Calculated properties

Ba2NiRhIn6 in R-3m / r2SCAN / ωp: 2.39 eV / square root of the mean-square Fermi velocity: 5.01 ×10⁵ m/s / ρ0 × λ: 45.3 ×10⁻¹⁶ Ω m² / lowest Drude plasma frequency: 2.29 eV / highest plasma frequency ωp in any direction: 2.57 eV / ρ × λ (best axis): 41.1 ×10⁻¹⁶ Ω m²
Zr3Ni2Zn9 in Immm / r2SCAN / ωp: 3.22 eV / square root of the mean-square Fermi velocity: 3.39 ×10⁵ m/s / ρ0 × λ: 17.5 ×10⁻¹⁶ Ω m² / lowest Drude plasma frequency: 2.18 eV / highest plasma frequency ωp in any direction: 3.67 eV / ρ × λ (best axis): 13.6 ×10⁻¹⁶ Ω m²